First-principles data

Task: estimate the AMSET without the carriers' screening of phonons (r2SCAN's bands fitted to HSE06's, with spin-orbit coupling) result for monoclinic lead selenohypodiphosphate (Pb2P2Se6) in P21/c (temperature: 900, bands: hse06, carriers: electrons, doping: 19).
Answer: Seebeck coefficient calculated with AMSET at 900 K and an electron concentration of 10¹⁹ cm⁻³ -485 μV/K, (S²σ)_max (n-type, T = 900 K, AMSET) 5.0 μW/(cm K²), peak n-type thermoelectric power factor S²σ at 900 K along the most favorable axis, from AMSET 9.3 μW/(cm K²), n-type power factor anisotropy at 900 K (AMSET, best-axis peak over worst-axis value at the same doping) 4.7 and maximum figure of merit zT under electron doping at 900 K using an assumed lattice thermal conductivity 0.38